compound & space group & method & result \\
\hline
In$_{2}$SiGeO$_{7}$ & Cm, no. 8 & PBEsol & volume of the conventional unit cell 274.5 Å³; number of atoms in the cell 22; volume per atom 12.48 Å³ \\
BiSbTe$_{3}$ & R3m, no. 160 & PBE+D3(BJ) & unit cell volume (hexagonal axes, 15 atoms) 487.9 Å³ \\
Rb2CdI2Cl2 & I4/mmm & PBE & conventional cell volume (Z = 2) 547.1 Å³ \\
beta-MoGe$_{2}$ & I4/mmm, no. 139 & PET-OMat-S (machine-learned potential) & unit-cell volume 92.29 Å³; number of atoms in the cell 6 \\
BaCoCu$_{9}$Si$_{4}$ & C2/m, no. 12 & PBE & cell volume V 876.0 Å³; number of formula units Z 4; volume per atom 14.60 Å³ \\
L10 MnPt & - & r2SCAN & unit cell volume 29.38 Å³; number of formula units Z 1 \\
BaSb2Te2S2 & P-1 & r2SCAN & unit cell volume (Z = 2) 486.4 Å³; volume per atom 34.74 Å³ \\
MoTc$_{2}$Ga$_{2}$Ge$_{4}$ & I4mm, no. 107 & r2SCAN & cell volume V (Z = 2) 262.4 Å³ \\
LuVS$_{4}$ & I4$_{1}$/amd, no. 141 & vdW-DF-C09 & cell volume 541.1 Å³; number of atoms in the cell 24 \\
AcOF & P4/nmm, no. 129 & HSE06 & volume of the conventional unit cell (6 atoms) 107.3 Å³ \\
Mo$_{3}$Cu & P2/m, no. 10 & AM05 & unit-cell volume 57.94 Å³; number of formula units Z 1 \\
Sn$_{2}$S$_{3}$Se & C2/m, no. 12 & optPBE-vdW & volume of the conventional unit cell 614.6 Å³; number of formula units Z 4; volume per atom 25.61 Å³ \\
HfZrTi$_{2}$Pd$_{4}$Cu$_{4}$Ga$_{4}$ & I$\bar{4}$2m, no. 121 & PET-OMat-S (machine-learned potential) & volume of the unit cell (32 atoms) 487.1 Å³ \\
BaPbF$_{6}$ & R$\bar{3}$, no. 148 & r2SCAN & conventional cell volume (hexagonal axes) 361.4 Å³; number of formula units Z 3 \\
Mg$_{4}$SSe$_{2}$Te & Ama2, no. 40 & r2SCAN & unit-cell volume 862.2 Å³; number of formula units Z 4 \\
GaAlNSb & R3m, no. 160 & rev-vdW-DF2 & unit cell volume (hexagonal axes, Z = 3) 222.7 Å³ \\
TaCd$_{3}$ & Pm$\bar{3}$m, no. 221 & PBEsol & unit cell volume 74.92 Å³; number of formula units Z 1 \\
ZrTiSb & P4/nmm, no. 129 & HSE12s & unit cell volume 121.6 Å³; number of atoms in the cell 6 \\
Gd3AmZr4O14 & R-3m & r2SCAN & unit cell volume (hexagonal axes) 891.7 Å³; number of atoms in the cell 66 \\
Cd$_{2}$PbS$_{3}$ & I4/mmm, no. 139 & SevenNet-l3i5 (machine-learned potential) & cell volume V (12 atoms) 276.2 Å³ \\
Ba$_{4}$Ge$_{3}$S$_{9}$Cl$_{2}$ & P6$_{3}$, no. 173 & PBE & unit cell volume 1056 Å³; number of formula units Z 2; volume per atom 29.34 Å³ \\
SiSnGe$_{2}$O$_{8}$ & Imm2, no. 44 & PBEsol & conventional cell volume 232.9 Å³; number of atoms in the cell 24; volume per atom 9.703 Å³ \\
BaAl$_{2}$O$_{3}$(TeO$_{3}$) & P$\bar{1}$, no. 2 & r2SCAN & volume of the conventional unit cell 328.4 Å³; number of atoms in the cell 20; volume per atom 16.42 Å³ \\
HfSiO$_{4}$ & Cmmm, no. 65 & PBEsol & conventional cell volume 122.9 Å³; number of formula units Z 2 \\